First-principles data

Q: What does SevenNet-l3i5 (machine-learned potential) give for ordered In0.5Al0.5Sb (space group R3m, #160)?
A: The cell volume (hexagonal axes, 24 atoms) is 800.3 Å³ and the volume per atom is 33.35 Å³.

Q: What does PET-MAD-S 1.6+D3(BJ) (machine-learned potential) give for AuScF4 (space group Cmmm, #65)?
A: The cell volume (Z = 2) is 189.1 Å³ and the volume per atom is 15.76 Å³.

Q: What does PET-OMat-S (machine-learned potential) give for FeCoNi4 (space group P2_1/m, #11)?
A: The cell volume is 131.0 Å³ and the number of atoms in the cell is 12.

Q: What does r2SCAN give for K3In2GaO6 (space group C2/m)?
A: The cell volume is 328.0 Å³ and the number of atoms in the cell is 24.

Task: estimate the r2SCAN result for BaVSe4 (space group P21/c).
Answer: cell volume 739.7 Å³, number of atoms in the cell 24 and volume per atom 30.82 Å³

Task: estimate the PBE0 result for Ba2Al6O11 (space group Pnnm, #58).
Answer: cell volume 948.5 Å³ and number of atoms in the cell 76

Task: estimate the r2SCAN+rVV10 result for Pt3P4 (space group P2_1/c, #14).
Answer: cell volume 1082 Å³, number of atoms in the cell 70 and volume per atom 15.46 Å³

Q: What does r2SCAN give for NbSiS4 (space group C2/m)?
A: The cell volume is 952.3 Å³, the number of formula units Z is 8 and the volume per atom is 19.84 Å³.

Task: estimate the LDA result for C12H12F12 (space group P-1, #2).
Answer: cell volume (36 atoms) 308.4 Å³ and volume per atom 8.566 Å³

Task: estimate the r2SCAN result for Li5Ni2NbO8 (space group P2/c, #13).
Answer: cell volume (Z = 2) 280.0 Å³ and volume per atom 8.750 Å³

Q: What does MACE-MPA-0 (machine-learned potential) give for Mn3CoMoGe3 (space group P6322)?
A: The cell volume is 229.4 Å³ and the number of formula units Z is 2.

Q: What does r2SCAN give for Pt7Ga (space group Fm-3m, #225)?
A: The cell volume (Z = 4) is 485.1 Å³ and the volume per atom is 15.16 Å³.

Task: estimate the HSE12 result for V2In3 (space group C2/m, #12).
Answer: cell volume (Z = 2) 189.5 Å³

Q: What does r2SCAN+U give for TmCrTeO6 (space group P-31c, #163)?
A: The cell volume (18 atoms) is 214.9 Å³.

Q: What does PET-OMat-S (machine-learned potential) give for SiSn (space group Imm2, #44)?
A: The cell volume is 235.1 Å³, the number of formula units Z is 4 and the volume per atom is 29.39 Å³.

Q: What does PBEsol give for Pd2Au12AlIn (space group Cmmm, #65)?
A: The cell volume is 534.7 Å³ and the number of formula units Z is 2.

Task: estimate the MACE-MPA-0 (machine-learned potential) result for Cs2PdO2 (space group Immm).
Answer: cell volume 218.9 Å³ and number of atoms in the cell 10

Q: What does PBEsol give for GeO2 (space group Pna2_1, #33)?
A: The cell volume is 186.8 Å³ and the number of formula units Z is 4.

Q: What does r2SCAN+rVV10 give for SrScP (space group P4/nmm, #129)?
A: The cell volume is 170.2 Å³ and the number of formula units Z is 2.

Task: estimate the PBE+D3(BJ) result for AlTaTe4 (space group P-6m2, #187).
Answer: cell volume (Z = 2) 310.1 Å³

Q: What does PBE give for In2GaSb3 (space group I-4m2, #119)?
A: The cell volume (12 atoms) is 411.7 Å³.

Q: What does HISS give for BaRuIrGe2 (space group F222)?
A: The cell volume (20 atoms) is 413.0 Å³ and the volume per atom is 20.65 Å³.

Task: estimate the r2SCAN0 result for Mg8UO4(SO4)7 (space group Cmm2, #35).
Answer: cell volume 1070 Å³ and number of atoms in the cell 96

Task: estimate the PET-OMAD-S (machine-learned potential) result for Sr2Ca2SnPb3Te8 (space group C2/m, #12).
Answer: cell volume 1078 Å³, number of formula units Z 2 and volume per atom 33.68 Å³